- Rb2SnCl6 (space group Fm-3m): AFQMC on cohesion (with the RPA's size correction) AFQMC atomization energy per atom 3.245 eV atom⁻¹, correlation share of E_coh 33 %
- SrRuO3 (space group No. 8): PBEsol+U strongest infrared line wavenumber 431 cm^-1, intensity of the strongest IR band 1149 km/mol, IR intensity summed over all modes 5634 km/mol, highest longitudinal-optic (LO) polar mode frequency 732 cm^-1
- TlRuH2Cl8 (space group No. 2): r2SCAN+rVV10 shifted to the HSE06 gap calculated blueshift of the absorption onset from the bandgap 0.38 eV, lowest photon energy with direct absorption coefficient α_dir ≥ 10 μm⁻¹ 2.91 eV, 589 nm absorption coefficient due to k-conserving transitions 0.22 per μm, ideal PCE at 0.5 μm absorber thickness (direct transitions only) 11.0 %
- TaMo5 (space group Cmmm), at 10 GPa: PBEsol DOS within ~0.2 eV of E_F 0.495 states/eV per atom